Q: What does r2SCAN+D4 give for C2NS2Cl3 in P2_1/m, #11?
A: The conventional cell volume (16 atoms) is 343.0 Å³.

Task: estimate the PET-OMAD-S (machine-learned potential) result for Mg2Pb3S3Se2 in Imm2.
Answer: cell volume (Z = 2) 473.6 Å³

Task: estimate the PET-OMAD-S (machine-learned potential) result for barium bismuth iodide (Ba4BiI5) in Immm, #71.
Answer: volume of the unit cell (Z = 2) 949.4 Å³

Task: estimate the r2SCAN result for DyAsTe in Pnma, #62.
Answer: unit cell volume (Z = 4) 302.5 Å³ and volume per atom 25.21 Å³

Q: What does r2SCAN+rVV10 give for sodium indium zirconium oxide (NaInZr2O6) in R-3, #148?
A: The unit-cell volume (hexagonal axes) is 437.4 Å³ and the number of atoms in the cell is 30.

Task: estimate the PET-OMat-S (machine-learned potential) result for the Ta-Nb-Cr-Mo compound TaNbCr2Mo8 in C2/m, #12.
Answer: unit cell volume 372.2 Å³, number of formula units Z 2 and volume per atom 15.51 Å³

Task: estimate the r2SCAN+rVV10 result for Mn4GaSe4S4 in F-43m, #216.
Answer: volume of the conventional unit cell 1055 Å³, number of atoms in the cell 52 and volume per atom 20.29 Å³

Task: estimate the PET-OMat-S (machine-learned potential) result for Ba10P5ClBr4 in R-3m, #166.
Answer: cell volume (hexagonal axes) 2281 Å³, number of formula units Z 3 and volume per atom 38.01 Å³

Q: What does HSE06+D3(BJ) give for zinc telluride (ZnTe) in P-3m1, #164?
A: The volume of the unit cell is 106.6 Å³, the number of atoms in the cell is 4 and the volume per atom is 26.65 Å³.

Task: estimate the PBEsol result for alpha-NiS.
Answer: cell volume V (Z = 2) 50.98 Å³

Q: What does LAK give for Sn in Pm-3m?
A: The unit cell volume is 31.47 Å³ and the number of atoms in the cell is 1.

Q: What does LDA give for niobium arsenide (NbAs) in I4_1md, #109?
A: The volume of the unit cell is 136.6 Å³, the number of atoms in the cell is 8 and the volume per atom is 17.08 Å³.